Computed values

With r2SCAN+U, we obtain for Mg2FeMoO6 (magnesium iron molybdenum oxide) (P1, No. 1) a Mo–O nearest-neighbor distance of 1.85 angstrom, a Fe–O nearest-neighbor distance of 1.96 angstrom and a Mg–O nearest-neighbor distance of 2.00 angstrom. With DFT (r2SCAN), we obtain for LaRhF6 (lanthanum rhodium fluoride) (R-3, No. 148) a lanthanum electric field gradient (V_zz) of -2.06 ×10²¹ V/m², an asymmetry parameter of the electric field gradient at La of 0.00, an absolute value of eQV_zz/h at the lanthanum nucleus of 10.2 MHz, a highest ν_NQR(La) of 2.19 MHz, a rhodium electric field gradient (V_zz) of 0.90 ×10²¹ V/m² and an asymmetry parameter of the electric field gradient at Rh of 0.00. Calculations on YbFeB4 (ytterbium iron boride) (Pbam, No. 55) with DFT (r2SCAN) yield an elastic constant C11 of 504 GPa, an elastic constant C12 of 71.1 GPa, an elastic constant C13 of 70.5 GPa, an elastic constant C22 of 502 GPa, an elastic constant C23 of 69.1 GPa and an elastic constant C33 of 348 GPa. Calculations on TlAgMn2Br8 (thallium silver manganese bromide) (P-3, No. 147) with r2SCAN+U+rVV10 yield a Mn–Br nearest-neighbor distance of 2.44 angstrom, an Ag–Br nearest-neighbor distance of 2.67 angstrom and a Tl–Br nearest-neighbor distance of 3.67 angstrom. With DFT (r2SCAN), we obtain for intermetallic ScAg3Al2 (P63/mmc, No. 194) an unscreened intraband plasma energy of 4.51 eV, a lowest principal unscreened plasma frequency of 4.14 eV, an energy of the lowest-lying plasmon of 11.75 eV, a −ε_1/ε_2 at 633 nm of 0.24, a solar absorptance of an opaque sample of 37 % and a luminous transmittance of a 10 nm thick film of 32 %. With DFT (r2SCAN), we obtain for intermetallic TiTaNb3 (C2/m, No. 12) an absolute value of eQV_zz/h at the tantalum nucleus of 81.2 MHz and a highest ν_NQR(Ta) of 17.1 MHz. With hybrid DFT (HSE06), we obtain for Np(IO3)4 (P42/n, No. 86) a calculated smallest valence-to-conduction band separation at the same k-point of 3.73 eV. Calculations on gamma-CuBr (F-43m) (on the r2SCAN structure) with DD-RSH-CAM with spin-orbit coupling yield a calculated smallest valence-to-conduction band separation at the same k-point of 3.70 eV. Measurements on it find a band gap of 3.0 eV (approximate).